Calculated properties

compound	symmetry	theory	result
W2Si	I4/mcm	PET-MAD-S 1.6 (machine-learned potential)	cell volume 172.6 Å³; number of atoms in the cell 12; volume per atom 14.38 Å³
CsSc2S3	P-3m1	DFT-PBEsol	cell volume V (Z = 1) 131.5 Å³
Ca$_{2}$Pd$_{4}$AlGe$_{3}$	P$\bar{4}$m2	DFT-r2SCAN	unit cell volume 186.2 Å³; number of formula units Z 1
V4GeSn3	Amm2	r2SCAN+rVV10	unit cell volume (16 atoms) 306.6 Å³